Simulation summary

With r2SCAN+rVV10, we obtain for Au(111) on YF3(010) (β-YF3 structure) (remark: this method failed a lab check: a work of adhesion's change between two substrates) a work of interfacial separation per unit area of 0.38 J/m^2, a work of adhesion (limited to the metal's work of cohesion) of 0.38 J/m^2 and an angle of contact of 134 degrees.

Calculations on the (0001) surface of ilmenite-type ZnTiO$_3$ (space group R$\bar{3}$, No. 148) with r2SCAN+rVV10 yield a specific surface energy of 0.95 J/m^2.

With rev-vdW-DF2, we obtain for an isolated sheet of SiTe (space group R$\bar{3}$m, No. 166) (1-layer) a cleavage energy E$_{cl}$ of 0.35 J/m^2.

With r2SCAN, we obtain for Ti4TaBi2 (space group I4/mcm) a mean atoms-in-molecules (AIM) charge on Ti of 0.99 e, a mean atoms-in-molecules (AIM) charge on Ta of -1.56 e and a mean atoms-in-molecules (AIM) charge on Bi of -1.19 e.

With PBEsol, we obtain for LuO$_2$ (space group P$\bar{1}$, No. 2) (remark: without LO-TO splitting) a highest Γ-point phonon frequency of 963 cm^-1.

With r2SCAN, we obtain for TiVCo$_2$ (space group P4/mmm, No. 123) a heat of formation of -0.27 eV per atom.

With r2SCAN+rVV10, we obtain for Fm$\bar{3}$m KF(100)/P4$_2$/ncm AuI(001) an interface separation energy of 0.191 J/m^2, a shortest interatomic distance across the interface of 3.20 Å and an interface dipole potential of -0.484 eV.

Calculations on low-pressure Mg$_3$BN$_3$ with r2SCAN with spin–orbit coupling yield an energy separation of the spin-split valence bands of 0.00 meV, a valence-band spin-splitting coefficient α of 0.00 eV Å, a conduction-band spin splitting Δ$_c$ of 0.00 meV and a conduction-band spin-splitting coefficient α of 0.00 eV Å.

With r2SCAN, we obtain for YB (space group P4/mmm, No. 123) a heat of formation of -0.38 eV per atom.

With r2SCAN, we obtain for Sc2PdGe (space group Fm-3m) an Im ε$_{inter}$ at ħω = 0.5 eV of 11, an Im ε$_{inter}$ at ħω = 0.75 eV of 36, an Im ε$_{inter}$ at ħω = 1 eV of 26, an Im ε$_{inter}$ at ħω = 1.25 eV of 23, an Im ε$_{inter}$ at ħω = 1.5 eV of 16 and an Im ε$_{inter}$ at ħω = 2 eV of 9.3.

With HSE06, we obtain for Sm$_3$Sb$_5$O$_{12}$ (space group I$\bar{4}$3m, No. 217) (remark: 4f levels left out) a calculated E$_g$ of 4.26 eV.

With r2SCAN+rVV10, we obtain for C$_{14}$H$_{11}$GdN$_2$O$_{11}$ (space group P$\bar{1}$, No. 2) a conduction-band effective mass along the [101] axis of 4.4 mₑ and a conduction-band effective mass along the [10$\bar{1}$] axis of 4.9 mₑ.